r2SCAN meta-GGA run on Co2Nb3Si (space group Fd-3m, #227) finished: total magnetic moment = 2.40 μB/formula unit